DFT results

[DFT-r2SCAN] Cr3IrO6F2 in Cmmm: volume of the unit cell = 245.0 Å³, number of atoms in the cell = 24, volume per atom = 10.21 Å³
[MACE-MPA-0 (machine-learned potential)] O6Pb2RuZr in R3m: conventional cell volume (hexagonal axes) = 416.7 Å³, number of atoms in the cell = 30, volume per atom = 13.89 Å³
[r²SCAN+D3(BJ)] Na2ZrF6 in P-31m: cell volume = 122.5 Å³, number of atoms in the cell = 9
[DFT-r2SCAN] Cd2HgTe4Zn in I-4: conventional cell volume = 535.8 Å³, number of formula units Z = 2
[DFT-r2SCAN] Al2BePr in Cmcm: volume of the conventional unit cell (Z = 4) = 309.0 Å³, volume per atom = 19.31 Å³
[DFT-PBEsol] CrB-type HfAl in Cmcm: conventional cell volume (Z = 4) = 148.0 Å³
[DFT-r2SCAN] CsRbAl2S4 in C2: volume of the conventional unit cell (16 atoms) = 481.0 Å³
[DFT-r2SCAN] BaAu11In in C2/m: volume of the conventional unit cell (Z = 2) = 522.9 Å³, volume per atom = 20.11 Å³
[PBE+U] Rb4EuCl6 in R-3c: conventional cell volume (hexagonal axes, Z = 6) = 2359 Å³
[DFT-r2SCAN] Co7Pt3 in C2/m: volume of the conventional unit cell (Z = 2) = 248.8 Å³
[DFT-r2SCAN] rutile O2Sn: unit cell volume (6 atoms) = 72.52 Å³, volume per atom = 12.09 Å³
[DFT-PBEsol] NScZr3 in Pm-3m: volume of the unit cell = 91.95 Å³, number of atoms in the cell = 5, volume per atom = 18.39 Å³
[DFT-r2SCAN] N2STh2 in P-3m1: unit cell volume = 97.15 Å³, number of formula units Z = 1, volume per atom = 19.43 Å³
[r²SCAN+rVV10] As2K2Si in Ibam: unit-cell volume = 579.4 Å³, number of formula units Z = 4
[DFT-r2SCAN] NZnZr2 in P63/mmc: unit-cell volume = 130.3 Å³, number of atoms in the cell = 8
[PET-OMat-S (machine-learned potential)] Al6NP5 in P31m: unit-cell volume (Z = 1) = 224.1 Å³